{"compound": "AlSiCN", "space_group": "P3m1", "system": "interstitial As", "method": "r²SCAN, against HSE06's band edges", "defect's donor level, below the conduction-band bottom [eV]": 2.37, "defect's acceptor level, above the valence-band top [eV]": 2.71, "defect's deepest level, from the nearer band edge [eV]": 2.04}
{"compound": "Ac3Al2MoO9", "space_group": "P-3m1, #164", "method": "r²SCAN+U shifted to the HSE06 gap", "onset of direct absorption at 1 per μm [eV]": 3.60, "theoretical onset above band gap [eV]": 0.98, "onset of direct absorption at 10 per μm [eV]": 5.82, "direct absorption at 589 nm [per μm]": 0.00, "efficiency of an ideal solar cell 0.5 μm thick by direct absorption [%]": 1.3}
{"compound": "Ag2RhF5", "space_group": "Cmcm, #63", "system": "(001) face, outermost layer AgF2, subsurface RhF, from the bulk band edges", "method": "HSE06", "surface electron affinity [eV]": 5.16}
{"compound": "RbK3S2", "space_group": "Pmc2_1, #26", "method": "r²SCAN+rVV10", "formation energy [eV/atom]": -1.26}
{"compound": "MgCdSe2", "space_group": "Amm2, #38", "method": "PET-OMat-S (machine-learned potential)", "volume [Å³/atom]": 29.9}
{"compound": "Mg3ScS4", "space_group": "Cmmm, #65", "method": "HSE06", "theoretical band gap [eV]": 0.00}
{"compound": "NaAgMoCl6", "space_group": "P-31c, #163", "method": "r²SCAN+U", "electron density of states mass [m_e]": 2.0, "effective density of conduction states at 300 K [per cm³]": 7.3e+19, "distance to the next conduction band of its spin [eV]": 0.00, "distance to the conduction bottom of the other spin [eV]": 1.32, "hole mass [m_e]": 2.3, "hole density of states mass [m_e]": 4.3}
{"compound": "NbRu2Pt", "space_group": "C2/m", "method": "r²SCAN+SOC", "volume [Å³/atom]": 14.8}
{"compound": "YCu6Au6", "space_group": "Immm, #71", "method": "r²SCAN", "states at the Fermi level [per eV per atom]": 0.32}
{"compound": "spinel Co3S4", "method": "rVV10", "spin moment of Co [μB]": 0.86}
{"compound": "Cs3Nb2I9", "space_group": "P6_3/mmc, #194", "method": "r²SCAN+rVV10", "net magnetic moment [μB/atom]": 0.00}
{"compound": "Lu2(CN2)3", "space_group": "R32, #155", "method": "r²SCAN", "remark": "signs depend on the cell's orientation", "piezoelectric stress coefficient (e11) [C/m²]": 0.03, "piezoelectric stress coefficient (e14) [C/m²]": 0.04}
{"compound": "Cu3SbTe4", "space_group": "I-42m, #121", "system": "(102) face", "method": "r²SCAN", "surface energy [J/m2]": 0.28}
{"compound": "ScAgCd2", "space_group": "Fm-3m, #225", "system": "under biaxial strain of +0.8% in the (111) plane", "method": "SevenNet-l3i5 (machine-learned potential)", "lowest optical phonon at the zone centre (negative if imaginary) [cm⁻¹]": 82.57}
{"compound": "K2NaTa3O9", "space_group": "P-3m1, #164", "system": "under biaxial strain of -2.4% in the (0001) plane", "method": "HSE06", "volume [Å³/atom]": 12.2}
{"compound": "Zr4AlC2Se", "space_group": "P-6m2, #187", "method": "r²SCAN", "states at the Fermi level [per eV per atom]": 0.20}